When GeSiO₄ (Cmmm) is calculated with PET-MAD-S 1.6 (machine-learned potential), the unit-cell volume is 102.5 Å³ and the number of atoms in the cell is 12.

We ran r2SCAN+rVV10 on Cs₃Tl₃CuBr₈ (C2/m) and found that its unit cell volume is 1232 Å³, its number of atoms in the cell is 30 and its volume per atom is 41.07 Å³.

We ran r2SCAN meta-GGA on Mg₂BiSe (R3̄m) and found that its conventional cell volume (hexagonal axes) is 286.1 Å³, its number of formula units Z is 3 and its volume per atom is 23.84 Å³.

We ran PET-OMat-S (machine-learned potential) on La₂TiFeO₆ (P4/mmm) and found that its conventional cell volume is 122.1 Å³ and its number of formula units Z is 1.

When SiGeS₂Se₂ (C2/m) is calculated with rVV10, the volume of the conventional unit cell (12 atoms) is 255.8 Å³ and the volume per atom is 21.31 Å³.

We ran DFT (PBEsol) on PtFe (R3̄m) and found that its cell volume (hexagonal axes, 6 atoms) is 81.09 Å³.

We ran PET-OMat-S+D3(BJ) (machine-learned potential) on ZrSSe (P2/m) and found that its conventional cell volume is 139.2 Å³ and its number of formula units Z is 2.

When V₃WC₄ (Pm3̄m) is calculated with DFT (PBEsol), the unit cell volume is 73.44 Å³ and the number of formula units Z is 1.

We ran r2SCANh on Cs₃Hf₃Ge₃TaO₁₆ (R3m) and found that its unit-cell volume (hexagonal axes, Z = 3) is 1656 Å³.

We ran MACE-MPA-0 (machine-learned potential) on HfGe₃O₈ (Pm) and found that its cell volume V is 180.8 Å³, its number of formula units Z is 1 and its volume per atom is 15.07 Å³.

We ran r2SCAN meta-GGA on iridium monoboride (P6₃/mmc) and found that its unit cell volume is 41.64 Å³ and its number of formula units Z is 2.

We ran HSE06 hybrid DFT on Cd₂GeS₄ (I4̄) and found that its conventional cell volume (Z = 2) is 340.3 Å³ and its volume per atom is 24.30 Å³.